DFT results

BaFe2Nb2(PO4)6 (R3) was studied in r2SCAN+U, where its incompressibility equals 59 GPa.
CaY2Ag3In3 (Amm2) was studied in r2SCAN meta-GGA, where its incompressibility equals 67 GPa.
Within r2SCAN+rVV10, GaGe2SbTe6 (P-31c) is found to have an incompressibility of 28 GPa.
Within r2SCAN meta-GGA, Lu3MgZrN5 (P3m1) is found to have an incompressibility of 181 GPa.
Within r2SCAN meta-GGA, Zr4Zn3 (P6/mmm) is found to have an incompressibility of 103 GPa.
Within r2SCAN meta-GGA, Ta5Ru6Cu (Immm) is found to have an incompressibility of 266 GPa.
Within r2SCAN meta-GGA, Ca2AgAu3Zn4 (P-4m2) is found to have an incompressibility of 77 GPa.
Eu2In (Pnma) was studied in r2SCAN meta-GGA, where its incompressibility equals 26 GPa.
MoPt2Ag (P4/mmm) was studied in r2SCAN meta-GGA, where its incompressibility equals 206 GPa.
Within GGA-PBEsol, SrNi2In2 (C2/m) is found to have an incompressibility of 64 GPa.
Fe3MnNi12 (P4/mmm) was studied in r2SCAN meta-GGA, where its incompressibility equals 205 GPa.
Within PET-OMat-S (machine-learned potential), La2NiZn (Fm-3m) is found to have an incompressibility of 55 GPa.
Within r2SCAN+rVV10, Ba3SiS5 (Pnma) is found to have an incompressibility of 46 GPa.
V3Zn3C (Fd-3m) was studied in r2SCAN meta-GGA, where its incompressibility equals 176 GPa.
Within r2SCAN+rVV10, CuCdAlTe3 (Cm) is found to have an incompressibility of 52 GPa.
Within r2SCAN meta-GGA, Ca3Ni4Al7 (C2/m) is found to have an incompressibility of 84 GPa.
Ga4PBiSb2 (Pmm2) was studied in HSE06 hybrid DFT, where its incompressibility equals 56 GPa.
Within r2SCAN meta-GGA, La2Rh5As2 (P4/mmm) is found to have an incompressibility of 123 GPa.
CsSmS2 (R-3m) was studied in r2SCAN+rVV10, where its incompressibility equals 46 GPa.
Within DFT-LDA, Mg2CdZn2S5 (I-4m2) is found to have an incompressibility of 70 GPa.
Within r2SCAN meta-GGA, Sm3InS6 (Pnnm) is found to have an incompressibility of 84 GPa.
Within r2SCAN meta-GGA, YAlGe2 (I4/mmm) is found to have an incompressibility of 67 GPa.
Sc2AsSe (R-3m) was studied in GGA-PBEsol, where its incompressibility equals 90 GPa.
ordered Ge0.5Sn0.5Te (P4/mmm) was studied in DFT-LDA, where its incompressibility equals 55 GPa.
Within GGA-PBEsol, MgZrNi2 (P4/mmm) is found to have an incompressibility of 97 GPa.
Sc3AgGa (Cmcm) was studied in r2SCAN meta-GGA, where its incompressibility equals 78 GPa.
Within r2SCAN meta-GGA, Ru2O5 (C2/c) is found to have an incompressibility of 170 GPa.
Within r2SCAN+rVV10, FeGaN2 (I-42d) is found to have an incompressibility of 189 GPa.
Within r2SCAN meta-GGA, Au2InSn2 (P2_1/m) is found to have an incompressibility of 64 GPa.
MgZr2Pd3 (P4/mmm) was studied in r2SCAN meta-GGA, where its incompressibility equals 117 GPa.
Within r2SCAN meta-GGA, InCr5S8 (C2/m) is found to have an incompressibility of 62 GPa.
Within r2SCAN meta-GGA, CaSiTeO6 (P-31c) is found to have an incompressibility of 130 GPa.